Computed values

At the r²SCAN level, HfTi4In3 (space group P4/mmm, #123) shows a N(E_F) of 0.64 per eV per atom. At the r²SCAN level, NbVCAs (space group P-3m1, #164) shows a niobium 4d occupation number per atom of 4.1, a DOS-weighted average of E − E_F over occupied Nb 4d states of -3.83 eV, a vanadium 3d occupation number per atom of 3.9, a DOS-weighted average of E − E_F over occupied V 3d states of -2.84 eV, a carbon 2p occupation number per atom of 3.3 and a DOS-weighted average of E − E_F over occupied C 2p states of -4.62 eV. At the r²SCAN level, YMgNi (space group P-62m, #189) shows a partial DOS of Y 4d states at E_F per eV and Y atom of 1.32 and a partial DOS of Ni 3d states at E_F per eV and Ni atom of 0.45. At the r2SCAN+rVV10 level, BiThTe (space group P4/nmm, #129) shows a resistivity–mean free path product along the worst axis of 107 ×10⁻¹⁶ Ω m². According to r²SCAN, the (40-41) surface of Zr9Ta7N24 (space group R3) has a surface energy per unit area of 1.35 J m⁻². At the r2SCAN+rVV10 shifted to the HSE06 gap level, Na3Pr2NdSe6 (space group C2/m, #12) shows a n(0) of 2.40, an ε_∞ of 5.75, a refractive index n (λ = 589 nm) of 2.58, a birefringence Δn at long wavelengths of 0.136, an optical birefringence at 589 nm of 0.183 and an E_onset (direct absorption, α = 1/μm) of 3.23 eV. According to r2SCAN+rVV10 shifted to the HSE06 gap, C12H10Br2CdN4S4 (space group P21212, #18) has a refractive index at 589 nm for light polarized along a of 1.89, a real part of the refractive index for E ∥ b at 589 nm of 2.11 and an index of refraction for c-polarized light (589 nm) of 1.96. According to r²SCAN, B in place of Ge at the interface of NiGe(010) on Ge(001) (1.55×10¹⁴ per cm²) (remark: an idealized interface; this method failed its lab check) has an energy of the substitutional solute deep inside the Ge region, relative to the primary interface site of 0.76 eV, a ΔE (substituting for Ge in Ge atomic layer 7, with respect to the main interfacial site) of 0.70 eV, an E(Ge site, 3rd atomic layer of Ge) − E(main interface site) of 0.59 eV, a substitutional impurity energy in the first atomic plane of germanium, referenced to the principal interfacial site of 0.89 eV, a relative energy when substituting for Ge in the first NiGe atomic layer (main interface site = 0) of 0.00 eV and an energy change on moving the impurity from the main interface site to the Ge site in the second atomic layer of NiGe of 0.16 eV. According to r²SCAN, a (100) slab of AgSnO(AsO4) (space group C2/c, #15) (O termination above O and AgSnOAs, from the bulk band edges) has a surface ionization potential of 6.35 eV. According to r²SCAN, KGeIO6 (space group P312, #149) has a ΔE_f of -1.16 eV atom⁻¹. According to r2SCAN+rVV10, the barium oxide (100)/lanthanum tantalate (100) interface has a work of separation W_sep of 1.21 J m⁻², a shortest interatomic distance across the interface of 2.31 Å and an interface dipole barrier of -1.64 eV. At the HSE06 level, CaBi2O4 (space group Cm, #8) shows a theoretical VBM–CBM gap of 2.74 eV. According to r2SCAN+SOC, ordered Ba0.75Ca0.25S (space group P4/mmm, #123) has an energy separation of the spin-split valence bands of 0.00 meV, a k-linear spin-splitting coefficient of the valence band of 0.00 eV Å, a conduction band spin-splitting energy of 0.00 meV and a conduction-band spin-splitting coefficient α of 0.00 eV Å. At the r2SCAN+rVV10 with HSE06 band edges level, a sulfur antisite on the selenium site in ordered SiSe0.5S1.5 (space group Cm, #8) (at the defect's most favorable μ limit) shows a defect formation energy ΔH_D,q (q = 0, E_F = E_V) of -0.03 eV. At the r²SCAN level, RuIn3 (space group P42/mnm, #136) ([100] axis strained uniaxially by -0.8%) shows an average volume per atom of 22.5 Å^3/atom. According to r2SCAN+D3(BJ)-ATM, Mg3In2O6 (space group R3m, #160) has a m_e* of 0.36 m0. According to HSE06+D3, ordered Sb2Te1.5S1.5 (space group Pmc21, #26) has a theoretical VBM–CBM gap of 0.69 eV. According to GGA-PBEsol, MnCo2Al4 (space group R-3m, #166) has a mean density of states in a window of roughly ±0.4 eV centred on E_F of 0.493 states/eV per atom and a maximum local spin moment of 2.652 μB. At the r²SCAN level, Ba2PbYbO6 (space group P-1, #2) shows a theoretical VBM–CBM gap of 0.23 eV. According to GGA-PBEsol, Ba2CaSe3 (space group P-3m1, #164) has a second-order elastic constant C13 of 31.93 GPa, a second-order elastic constant C33 of 69.79 GPa, a second-order elastic constant C44 of 34.02 GPa, a ν (Hill average) of 0.261, a longitudinal wave speed c_L in a polycrystal of 3.988 km s⁻¹ and a transverse elastic wave velocity in the polycrystal of 2.269 km s⁻¹. At the r2SCAN+rVV10 level, Ca4Sb2Te (space group I-42d, #122) (600 K) shows a cubic force at classical thermal amplitudes (% of harmonic) of 26, a Γ_4ph as a percentage of Γ_total for heat-carrying phonons of 10 and an off-diagonal contribution to lattice thermal conductivity in percent of 25. At the r²SCAN level, Fe13Ge2 (space group P-1, #2) shows a stiffness coefficient c44 of 112 GPa, a stiffness coefficient c55 of 89.2 GPa, a stiffness coefficient c66 of 88.4 GPa, a stiffness coefficient c14 of 4.3 GPa, a stiffness coefficient c15 of 23.6 GPa and a stiffness coefficient c16 of -42.3 GPa. At the r²SCAN level, TiTaRh (space group Cmcm, #63) shows an average atomic basin volume of titanium from Bader analysis of 10.0 Å³, an average atomic basin volume of tantalum from Bader analysis of 17.0 Å³ and an average atomic basin volume of rhodium from Bader analysis of 20.6 Å³. According to r²SCAN, CsY(SO4)2 (space group P-3, #147) has an energy spacing of the two uppermost valence bands of 0.00 eV. At the AMSET without the carriers' screening of phonons (r2SCAN's bands fitted to HSE06's, with spin-orbit coupling) level, ZrI2 (space group P63/mmc, #194) (temperature: 600, bands: hse06, carriers: electrons, doping: 19) shows an AMSET electron drift mobility at T = 600 K of 512 cm² V⁻¹ s⁻¹, a second-best-axis μ_n at 600 K computed with AMSET of 487 cm² V⁻¹ s⁻¹, a POP share of the total electron scattering rate at 600 K (pure crystal) of 19 %, a polar optical phonon scattering rate of electrons in the pure crystal at 600 K of 1.1 per ps, an AMSET-calculated mobility at 600 K for an electron concentration of 10¹⁹ cm⁻³ of 115 cm² V⁻¹ s⁻¹ and an electron conductivity σ_n at 600 K (10¹⁹ electrons/cm³, AMSET) of 185 S/cm. At the GW (G0W0 from PBEsol) level, AgAlO2 (space group Pna21, #33) ([001] axis strained uniaxially by +1.5%) shows a theoretical smallest valence-to-conduction band gap at the same k-point of 2.450 eV. According to r²SCAN, the PdPt3(101) surface (space group I4/mmm, #139) has a work function Φ of 5.17 eV. According to r2SCANh, RbCd4P2As (space group R-3m) has an average volume per atom of 25.9 Å^3/atom. According to r²SCAN, La2Au3Zn5 (space group Ibam, #72) has a N(E_F) of 0.52 per eV per atom. According to HSE06, Na3Y2ScS6 (space group C2/m, #12) has a theoretical VBM–CBM gap of 3.08 eV. At the r2SCAN+rVV10 level, the barium germanate (001)/bismuth telluride (0001) interface shows a work of separation W_sep of 0.27 J m⁻², a shortest interatomic distance across the interface of 3.20 Å and an interface dipole barrier of -0.26 eV. According to r²SCAN, VMoRuPt (space group Pmmm, #47) has an average atomic basin volume of vanadium from Bader analysis of 9.5 Å³, an average atomic basin volume of molybdenum from Bader analysis of 13.7 Å³, an average atomic basin volume of ruthenium from Bader analysis of 15.6 Å³ and an average atomic basin volume of platinum from Bader analysis of 18.4 Å³.